{"compound": "lithium strontium phosphide Li₄SrP₂", "space_group": "P6₃/mmc", "method": "r²SCAN", "magnetic moment [μB per formula unit]": 0.00}
{"compound": "calcium hafnium germanide Ca₃Hf₂Ge", "space_group": "P2₁/m", "method": "r²SCAN", "remark": "the magnetic order is undecided", "total spin moment [μB per formula unit]": 0.13}
{"compound": "EuMg₂Ag₄ intermetallic", "space_group": "I4/mmm", "method": "BEEF-vdW", "remark": "another spin order may be lower", "total spin moment [μB/formula unit]": 7.09}
{"compound": "Ni8Ge2B3", "space_group": "Pmmn", "method": "r²SCAN", "total magnetic moment [μB per formula unit]": 0.00}
{"compound": "TlCr3O8", "space_group": "C2/m", "method": "r2SCAN+U", "total magnetic moment [μB/formula unit]": 0.00}
{"compound": "half-Heusler MnPtSn", "space_group": "F4̄3m", "method": "HSE06+D3", "remark": "D3 may have made this false", "net magnetic moment [μB per formula unit]": 4.37}
{"compound": "V₂Fe₃Pt₃ intermetallic", "space_group": "C222", "method": "r²SCAN", "remark": "doubtful; another spin order may be lower", "net moment [μB/formula unit]": 5.50}
{"compound": "Tl₂VCS", "space_group": "P6̄m2", "method": "LDA", "remark": "doubtful", "net moment [μB/formula unit]": 0.00}
{"compound": "CoAg2Al2", "space_group": "I4mm", "method": "r²SCAN", "remark": "another spin order may be lower", "total magnetic moment [μB per formula unit]": 1.05}
{"compound": "NiAgC₄N₄", "space_group": "Cmcm", "method": "r2SCAN+rVV10", "remark": "other calculations of this phase find no net moment", "net magnetic moment [μB/formula unit]": 1.0}
{"compound": "molybdenum sulfide selenide", "space_group": "P3̄m1", "method": "r2SCAN+D4", "net magnetic moment [μB per formula unit]": 0.00}
{"compound": "chromium iron chloride CrFeCl₄", "space_group": "Cm", "method": "GGA-PBE", "remark": "another spin order may be lower", "magnetic moment [μB per formula unit]": 7.88}
{"compound": "cobalt rhodite", "space_group": "Fd3̄m", "method": "r²SCAN", "total spin moment [μB per formula unit]": 0.00}
{"compound": "zirconium tantalum carbide Zr₅TaC₆", "space_group": "C2/m", "method": "r2SCAN+rVV10", "total magnetic moment [μB/formula unit]": 0.00}
{"compound": "RhNi₄ intermetallic", "space_group": "I4/mmm", "method": "HSE12s", "remark": "doubtful: the run may have ended in a false, metastable or unconverged electronic or spin state", "magnetic moment [μB per formula unit]": 4.71}
{"compound": "VCo intermetallic", "space_group": "Pm3̄m", "method": "rev-vdW-DF2+SOC", "magnetic moment per formula unit [μB]": 1.85}
{"compound": "NiMnFeO4", "space_group": "Imma", "method": "r2SCAN+U", "magnetic moment [μB/formula unit]": 1.00}
{"compound": "Pa₂CHTe₂", "space_group": "Ibam", "method": "r²SCAN", "total magnetic moment [μB/formula unit]": 1.00}
{"compound": "NaHoS2", "space_group": "R-3m", "method": "r2SCAN50", "remark": "not the ground state", "magnetic moment [μB/formula unit]": 4.0}
{"compound": "Sr₂SeS", "space_group": "R3̄m", "method": "HSE06", "total spin moment [μB/formula unit]": 0.00}
{"compound": "YRhZrRuTe₂", "space_group": "R3m", "method": "GGA-PBEsol", "magnetic moment per formula unit [μB]": 0.00}
{"compound": "silver cobalt palladium arsenide AgCoPd₂As₂", "space_group": "P4̄m2", "method": "r²SCAN", "remark": "another spin order may be lower", "magnetic moment [μB/formula unit]": 1.57}
{"compound": "Li₂Cu₃Al intermetallic", "space_group": "R3̄m", "method": "r²SCAN", "magnetic moment [μB per formula unit]": 0.00}
{"compound": "calcium indium fluoride CaIn₂F₄", "space_group": "I4/mmm", "method": "rev-vdW-DF2", "total spin moment [μB per formula unit]": 0.00}
{"compound": "PbVGe₂O₇", "space_group": "Ama2", "method": "PBE+U", "remark": "another spin order may be lower", "net moment per formula unit [μB]": 1.00}
{"compound": "magnesium tin oxide MgSn₂O₅", "space_group": "Cmcm", "method": "HSE06", "total magnetization per formula unit [Bohr magnetons]": 0.00}
{"compound": "niobium(V) oxide", "space_group": "Cmm2", "method": "r²SCAN", "total magnetic moment [μB per formula unit]": 0.00}
{"compound": "calcium iron titanium oxide Ca₃Fe₂TiO₈", "space_group": "P2₁", "method": "r2SCAN+U", "net moment per formula unit [μB]": 0.00}
{"compound": "TiNi₆Pt₄ZnAl₈", "space_group": "P4mm", "method": "r²SCAN", "net moment [μB/formula unit]": 0.00}
{"compound": "Rh₁₄Cu₆Sn₉ intermetallic", "space_group": "C2/m", "method": "GGA-PBEsol", "magnetic moment [μB/formula unit]": 0.00}
{"compound": "C₂₄H₄₄Cu₂O₁₀", "space_group": "P1̄", "method": "r2SCAN+rVV10", "total spin moment [μB per formula unit]": 0.00}
{"compound": "tin sulfide Sn₃S₄", "space_group": "P2₁/c", "method": "HSE06+D3", "magnetic moment [μB per formula unit]": 0.00}